Calculated properties

amorphous Te-Ga-Si (30 at.% Ga and 11 at.% Si, balance Te) / r2SCAN+rVV10 (remark: a learned potential made the glass; this method failed its lab check; its conductivities tend to be low) / κAF at room temperature: 0.142 W/mK / thermal diffusivity α at room temperature: 0.119 mm²/s
amorphous silicon aluminum zirconium oxide (Si₀.₅₆Al₀.₃₂Zr₀.₁₂O₁.₈₄) / r2SCAN+rVV10 (remark: a learned potential made the glass; this method failed its lab check; its conductivities tend to be low) / κAF at room temperature: 0.891 W/mK / thermal diffusivity α at room temperature: 0.467 mm²/s
amorphous Nb50Zr50 oxide / r2SCAN+rVV10 (remark: a learned potential made the glass; this method failed its lab check; its conductivities tend to be low) / κAF at room temperature: 0.886 W/mK / thermal diffusivity α at room temperature: 0.378 mm²/s
amorphous titanium lanthanum aluminum oxide (Ti₀.₅₇La₀.₃₁Al₀.₁₂O₁.₇₈₅) / r2SCAN+rVV10 (remark: a learned potential made the glass; this method failed its lab check; its conductivities tend to be low) / κAF at room temperature: 0.912 W/mK / thermal diffusivity α at room temperature: 0.378 mm²/s
amorphous Si₀.₄₉₅C₀.₅₀₅:H (7 at.% H, mass density 2.672 g cm⁻³) / r2SCAN+rVV10 (remark: a learned potential made the glass; this method failed its lab check; its conductivities tend to be low) / κAF at room temperature: 1.29 W/mK / thermal diffusivity α at room temperature: 0.631 mm²/s
amorphous (Sn₀.₇Ge₀.₃)O₂ / r2SCAN+rVV10 (remark: a learned potential made the glass; this method failed its lab check; its conductivities tend to be low) / κAF at room temperature: 0.708 W/mK / thermal diffusivity α at room temperature: 0.300 mm²/s
amorphous Hf61Zr21La18 oxide / r2SCAN+rVV10 (remark: a learned potential made the glass; this method failed its lab check; its conductivities tend to be low) / κAF at room temperature: 0.806 W/mK / thermal diffusivity α at room temperature: 0.330 mm²/s
amorphous zirconium bismuth oxide (Zr₀.₆Bi₀.₄O₁.₈) / r2SCAN+rVV10 (remark: a learned potential made the glass; this method failed its lab check; its conductivities tend to be low) / κAF at room temperature: 0.717 W/mK / thermal diffusivity α at room temperature: 0.315 mm²/s